ringwoodite (dimagnesium silicate), under biaxial strain of +1% in the (110) plane by CAM-B3LYP -> calculated minimum vertical band gap 10.24 eV [experimental value: unstrained Mg2SiO4 (forsterite, Pnma): band gap = 8.7 eV (300 K, normal-incidence specular reflectance)]